DFT results

Crystal & Space group & Theory & Result \\
\hline
YNiC$_{2}$ & Amm2 & DFT-LDA & volume of the unit cell 91.88 Å³; number of formula units Z 2 \\
Nb5Re & P4/mmm & r²SCAN & volume of the unit cell (Z = 1) 104.1 Å³; volume per atom 17.36 Å³ \\